DFT results

* rock-salt SrTe (space group Fm-3m, no. 225): PBE cell volume 303.9 Å³, number of atoms in the cell 8
* orthorhombic Al3Y3Si2 (space group Cmcm, no. 63): r2SCAN cell volume V 689.6 Å³, number of formula units Z 4
* ScNb7O12 (space group R3): r2SCAN cell volume (hexagonal axes) 819.0 Å³, number of formula units Z 3
* monoclinic Ti2VHfSi8 (space group Cm, no. 8): PBEsol unit cell volume 338.6 Å³, number of formula units Z 2
* rhombohedral SnAc2I2 (space group R-3m, no. 166): r2SCAN+rVV10 unit cell volume (hexagonal axes, 15 atoms) 660.5 Å³
* tetragonal SnCuPt2 (space group P4/mmm, no. 123): r2SCAN unit cell volume (4 atoms) 62.20 Å³, volume per atom 15.55 Å³
* trigonal MgNa5SiAs (space group P-3m1, no. 164): PBE volume of the conventional unit cell (16 atoms) 393.0 Å³
* hexagonal AuSrAs (space group P6_3/mmc, no. 194): PBEsol volume of the unit cell (Z = 2) 145.5 Å³